First-principles data

| Formula | Symmetry | Case | Theory | Work function [eV] |
|---|---|---|---|---|
| Cu4Se5S | Pmmn | (021) surface | r²SCAN | 5.28 |
| ZrCuGeAs | P4/nmm | (112) surface, ending in As over Zr | r²SCAN | 4.40 |
| LaP2Rh2 | I4/mmm | (100) face, 4.1 Å slab | r²SCAN | 3.97 |
| GeScTe | P4/nmm | (001) face | r²SCAN | 5.54 |
| Y5Pd2In4 | Pbam | (110) surface, ending in 2 In over Pd | r²SCAN | 4.01 |
| N6Nb5 | P6_3/mcm | (0001) face, a half layer of Nb termination above 3 N | r²SCAN | 3.32 |
| Ruddlesden-Popper Mo2O7Sr3 | - | (101) face | r²SCAN | 1.63 |
| Al3Pt4Zn | I4/mmm | (100) face, 6.0 Å slab | r²SCAN | 4.82 |
| CuIn3As2Se2 | P-4m2 | (101) surface, ending in As over In and Se | r2SCAN+rVV10 | 5.45 |
| Al3Cu2NiZr3 | P-62m | (10-10) face, 22.5 Å slab | BEEF-vdW | 3.57 |
| HfIrZr | Fmmm | (011) face | r²SCAN | 3.89 |
| rock-salt LaSb | - | (100) face, LaSb termination above LaSb | r2SCAN+rVV10 | 3.92 |
| InLa2Rh2 | P4/mbm | (100) face, 11.4 Å slab | LDA | 2.80 |
| LuNi4As2 | P42/mnm | (210) surface, no spin | r²SCAN | 3.89 |
| Sc2Co3Ir | R-3m | (0001) surface, ending in half a plane of Sc over Ir | r²SCAN | 3.85 |
| Si6Tc7U4 | Im-3m | (110) face, a half layer of Tc termination above U2TcSi2 | r²SCAN | 3.53 |
| AlHf2Zr | P4/mmm | (100) face, HfAl termination above HfZr | r²SCAN | 3.59 |
| ScY | Pmma | (101) face, Sc termination above Sc | r²SCAN | 2.99 |
| SrCeI4 | C2/c | (11-1) surface, ending in half a plane of I over I | r²SCAN | 3.11 |
| Ho2Mg | Cmcm | (010) surface | r2SCAN+rVV10 | 3.69 |
| Bi8Se7 | P-3m1 | (0001) face, Se termination above Bi, Se, Bi, Se, Bi, Bi, Se, Bi, Se, Bi, Se, Bi, Bi, Se, Bi, Se, Bi, Se and Bi | r2SCAN+rVV10 | 4.96 |
| Cr3SnN | P-4m2 | (001) surface, ending in Cr over N | r²SCAN | 4.22 |
| AsMgPd | I4/mmm | (001) face | PBEsol | 3.66 |
| SrPt4Ag | F-43m | (110) surface, ending in SrPt2Ag over 2 Pt | r²SCAN | 3.40 |
| AuGa8Mg2 | P4/mmm | (001) face | r²SCAN | 4.59 |
| Fe2Rh4ZnGa | P4/mmm | (100) surface, ending in FeRh2Zn over FeRh2Ga | r²SCAN | 4.62 |
| Pd3Se4 | C2/m | (011) surface | LDA | 5.37 |
| Hf3N12Sc8Ta | C2 | (101) face | r²SCAN | 1.99 |
| Ti4VRh3 | I4/mmm | (101) surface, ending in half a plane of Rh over Ti, Rh, Ti and Rh | r²SCAN | 4.12 |
| Ba4AuGa | P4/mmm | (101) surface, ending in half a plane of AuGa over 2 Ba | r2SCAN+rVV10 | 2.95 |
| RhZn13 | C2/m | (001) face, Zn termination above Zn and 2 Zn | r²SCAN | 4.11 |
| Fe2SiV | Fm-3m | (110) face, Fe2SiV termination above Fe2SiV | r²SCAN | 4.63 |